Simulation summary

mawsonite Cu6Fe2SnS8 by MACE-MPA-0 (machine-learned potential) (remark: not the ground state) => cell volume (17 atoms) 308.3 Å³, volume per atom 18.13 Å³
Nb2AlC MAX phase by LDA => conventional cell volume 112.6 Å³, number of atoms in the cell 8, volume per atom 14.08 Å³
tetragonal As1 Pd1 Rh1 in P4/nmm, tetragonal by LDA => conventional cell volume (6 atoms) 88.98 Å³, volume per atom 14.83 Å³
triclinic Ge1 Ni8 Si12 Zn3 in P1, triclinic by r2SCAN => cell volume (24 atoms) 318.0 Å³
tetragonal C2 Hf3 N2 Ti1 in P4mm, tetragonal by PBEsol => cell volume 91.02 Å³, number of atoms in the cell 8
trigonal Pb3 S4 Se2 Sn3 in P3m1, trigonal by MACE-MPA-0 (machine-learned potential) => volume of the conventional unit cell (Z = 1) 324.8 Å³
orthorhombic C1 Si6 Sn3 in Imm2, orthorhombic by r2SCAN => unit-cell volume (20 atoms) 435.6 Å³
LiCdSeI in R3m by SCAN0 => unit cell volume (hexagonal axes) 358.2 Å³, number of formula units Z 3, volume per atom 29.85 Å³
HgAl2S4 in Fd-3m by PBE => unit cell volume 1124 Å³, number of formula units Z 8
orthorhombic Lu1 Sn2 in Cmcm, orthorhombic by r2SCAN => cell volume V 299.9 Å³, number of formula units Z 4
orthorhombic Ge2 Ni1 Ru1 Sr1 in F222, orthorhombic by HSE06 => unit-cell volume (Z = 4) 367.8 Å³
Cs2Hg2Br2I3Cl in Pm by HSE06 (remark: doubtful: it relaxed to a cell whose proportions differ from the given one's by over 8%) => unit cell volume (10 atoms) 487.9 Å³
monoclinic Rh2 Si2 Zr1 in P2_1/m, monoclinic by r2SCAN => unit-cell volume 153.8 Å³, number of formula units Z 2, volume per atom 15.38 Å³
monoclinic Ag1 Fe1 Mo2 O8 in P2/c, monoclinic by r2SCAN+rVV10 => unit cell volume 280.1 Å³, number of formula units Z 2
orthorhombic Pd3 Si1 in Pnma, orthorhombic by r2SCAN0 => unit cell volume 228.5 Å³, number of atoms in the cell 16
orthorhombic C4 I8 O1 Y9 in Pmmn, orthorhombic by r2SCAN+rVV10 => volume of the conventional unit cell 1206 Å³, number of atoms in the cell 44
AgBiO2 in R-3m by PBE => cell volume V (hexagonal axes, 12 atoms) 191.0 Å³, volume per atom 15.91 Å³
rhombohedral Bi1 Br6 Cs1 In2 in R3, rhombohedral by WC => conventional cell volume (hexagonal axes) 1209 Å³, number of atoms in the cell 30
trigonal Ga2 La1 Pt2 Sr1 in P-3m1, trigonal by MACE-MPA-0 (machine-learned potential) => unit-cell volume 143.4 Å³, number of formula units Z 1
orthorhombic Bi1 Fe1 in Cmcm, orthorhombic by PBEsol (remark: not the ground state) => cell volume V 154.5 Å³, number of atoms in the cell 8
Cs2RbFeBr5F in Cm by r2SCAN+U => unit-cell volume 689.4 Å³, number of atoms in the cell 20
monoclinic O5 Ru2 in C2/c, monoclinic by r2SCAN => conventional cell volume (28 atoms) 296.0 Å³
RuCoNiGe6 in P3m1 by r2SCAN => unit cell volume (Z = 1) 140.0 Å³
orthorhombic O4 Ti1 V1 in Pmc2_1, orthorhombic by PBEsol => cell volume (12 atoms) 191.0 Å³, volume per atom 15.91 Å³